Calculations on K7Ca8PbBi8Cl48 [P-1] with HSEsol (remark: the magnetic order is undecided) yield a total magnetic moment of 1.00 μB/formula unit.
With r2SCAN meta-GGA, we obtain for Ba3Si6O12N2 [P-3] a magnetic moment per formula unit of 0.00 μB.
With HSE06 hybrid DFT, we obtain for CoMnB [Fmmm] a total magnetization of 4.97 μB per formula unit.
With r2SCAN+rVV10, we obtain for Pb2PoS [P6_3/mmc, #194] a magnetic moment per formula unit of 0.00 μB.
With r2SCAN+rVV10, we obtain for CaSn3Ta2O12 [C2/c, #15] a total magnetic moment of 0.00 μB/formula unit.
Calculations on Ti3CrC [P4/mmm, #123] with r2SCAN meta-GGA (remark: the magnetic order is undecided) yield a net moment per formula unit of 0.8 μB.
With BEEF-vdW, we obtain for Lu2ScOsC4 [Immm] a net magnetic moment of 0.00 μB/formula unit.
Calculations on MgMn3I8 [R-3m, #166] with r2SCAN+U+rVV10 yield a magnetic moment of 0.00 μB/formula unit.
Calculations on Fe2Co3Pd3 [P-1, #2] with HSE06 hybrid DFT (remark: another spin order may be lower) yield a magnetic moment of 13.15 μB/formula unit.
Calculations on Li4Fe3AlO8 [R-3m, #166] with HSE06 hybrid DFT yield a total magnetic moment of 15.00 μB/formula unit.
Calculations on HfTi2VO8 [Pmmm, #47] with r2SCAN meta-GGA (remark: another spin order may be lower) yield a total magnetization per formula unit of 1.00 μB.
With r2SCAN meta-GGA, we obtain for VFe4Ir [C2/m, #12] a magnetic moment per formula unit of 9.57 μB.
With r2SCAN meta-GGA, we obtain for YAuRu2O6 [P-1, #2] (remark: the magnetic order is undecided) a total spin moment of 0.00 μB/formula unit.
With r2SCAN+U, we obtain for CoP2O6 [C2/c, #15] a total magnetization of 0.00 μB per formula unit.
With r2SCAN meta-GGA, we obtain for Hf2Pb2N [P-3m1, #164] a magnetic moment per formula unit of 0.00 μB.
Calculations on Cu4CoSn2S7 [C2] with PBEsol+SOC (remark: not the ground state) yield a magnetic moment per formula unit of 3.00 μB.
With r2SCAN meta-GGA, we obtain for Ni4SnSb12 [Im-3, #204] a magnetic moment of 0.00 μB/formula unit.
With r2SCAN+rVV10, we obtain for Pt3Te22 [Cm] a net moment of 0.00 μB/formula unit.
With DFT-LDA, we obtain for CaMnBrCl5 [P1, #1] (remark: another spin order may be lower) a magnetic moment of 3.00 μB per formula unit.
With r2SCAN+rVV10, we obtain for Hf2Si3 [Pmmn] a magnetic moment of 0.00 μB/formula unit.
Calculations on TiReFeCo [P4mm] with DFT (PBEsol) (remark: another spin order may be lower) yield a total magnetic moment of 2.28 μB per formula unit.
Calculations on schafarzikite-type NiSb2O4 with DFT-LDA (remark: not the ground state) yield a total magnetic moment per formula unit of 2.00 μB.
With HSE06 hybrid DFT, we obtain for GeSi7 [R3m, #160] a magnetic moment of 0.00 μB/formula unit.
With r2SCAN+U, we obtain for Na6BaHf2Ti6O20 [R-3, #148] a magnetic moment of 0.00 μB per formula unit.
Calculations on chalcopyrite CdSnAs2 [I-42d] with DFT (PBE) yield a net magnetic moment of 0.00 μB per formula unit.
Calculations on Ba10CuB5N12 [C2/m] with r2SCAN meta-GGA yield a magnetic moment of 0.00 μB per formula unit.
With r2SCAN meta-GGA, we obtain for Sc3V2C4 [R-3m, #166] a total spin moment of 0.00 μB per formula unit.
Calculations on Nb2CN [R-3m, #166] with r2SCAN meta-GGA yield a magnetic moment per formula unit of 0.00 μB.
With r2SCAN meta-GGA, we obtain for Ga2AlO4 [Imma] a total magnetization per formula unit of 0.00 μB.
Calculations on Rb8H3S [R-3m] with r2SCAN+rVV10 yield a total spin moment per formula unit of 0.00 μB.
With r2SCAN+rVV10, we obtain for Pb2CdO2Cl2 [C2/m, #12] a net moment per formula unit of 0.00 μB.
Calculations on gillespite (BaFeSi4O10) with r2SCANh (remark: in its own antiferromagnetic order) yield a net magnetic moment of 0.00 μB/formula unit.